DFT results

Within PET-MAD-S 1.6 (machine-learned potential), WSe3 [C2/m] (remark: doubtful) is found to have a mean atomic volume of 23 Å^3/atom.

Hf2 Mo1 Pt1 [No. 225] was studied in WC, where its E_form equals -0.6 eV atom⁻¹.

Co1 Si2 [No. 140] (under an applied pressure of 4.5 GPa) was studied in r2SCAN meta-GGA, where its D(E) averaged from about 0.2 eV below to about 0.2 eV above E_F equals 0.312 states/eV per atom.

Within r²SCAN+rVV10, Hf1 Te3 [No. 63] is found to have an unscreened Drude plasma energy of 3.57 eV, an unscreened plasma energy (minimum over polarisation directions) of 0.82 eV, a position of the lowest plasmon resonance of 17.70 eV, a solar absorptivity of the opaque material of 58 % and a width of the hyperbolic frequency range of 0.02 eV.

Within r2SCAN meta-GGA, V6C2N [P-31m] (remark: metallic, and in good metals electrons carry most of the heat) is found to have a K/G of 1.86, a longitudinal acoustic velocity of 8.85 km/s, a speed of sound (transverse waves) of 4.95 km/s, a v_m of 5.51 km/s, a Debye characteristic temperature of 747 K and a minimum lattice thermal conductivity κ_min of 2.2 W m-1 K-1.

Within r²SCAN+rVV10 with HSE06 band edges, Fm-3m LaS(100) on Amm2 BaTiO3(100) (remark: this method failed a lab check: a barrier's change between two metals on one substrate) is found to have a Schottky barrier height for electrons of 0.18 eV and a Schottky barrier height for holes of 3.34 eV.

Within HSE06 hybrid DFT, TbCrO4 [I41/amd] (remark: 4f moments left out; the magnetic order is undecided) is found to have a total magnetic moment per atom of 0.2 μB/atom.

Ba1 Ca2 Rh1 Sr1 [No. 123] was studied in r2SCAN meta-GGA, where its lightness (L*) equals 77, its CIELAB a* equals -4, its b* value equals 7 and its CIE 1976 a,b chroma equals 8.

Cu1 Ga1 O1 S1 [No. 14] was studied in HSE06 hybrid DFT, where its calculated band gap equals 1.3 eV.

Within r2SCAN meta-GGA, the P1 V1 Zr1(100) surface [No. 62] (outermost layer Zr, subsurface V) is found to have an isotropic part of the surface stress tensor (positive for tension) of 1.5 N/m.

Within r2SCAN meta-GGA, Au1 Ca5 Pt2 [No. 140] is found to have an optical dielectric constant (real part, 633 nm) of -6.7 and an Im(ε) at 633 nm of 14.

Cr1 P2 Rb1 S5 Se2 [No. 5] was studied in r²SCAN+rVV10 shifted to the HSE06 gap, where its refractive index n_c at 589 nm equals 2.39, its n_b(589 nm) equals 2.51 and its n(589 nm) for E ⊥ bc equals 2.62.